First-principles data

We ran DFT-PBE on S (space group Pm-3m) and found that its unit cell volume (1 atom) is 17.14 Å³.